Crystal; Space group; Functional; Result
C7H5BrN2; P21/c; r²SCAN+rVV10; "cell volume V 651.0 Å³; number of formula units Z 4; volume per atom 10.85 Å³"
trigonal Al4B4Sb5As3; P3m1; DFT (PBE); volume of the conventional unit cell (16 atoms) 349.3 Å³
trigonal Cs2NaBiCl6; P-3m1; r²SCAN+rVV10; "volume of the unit cell 311.4 Å³; number of atoms in the cell 10"
tetragonal CsKMgSe2; I-4m2; r²SCAN+rVV10; "unit cell volume 342.2 Å³; number of formula units Z 2; volume per atom 34.22 Å³"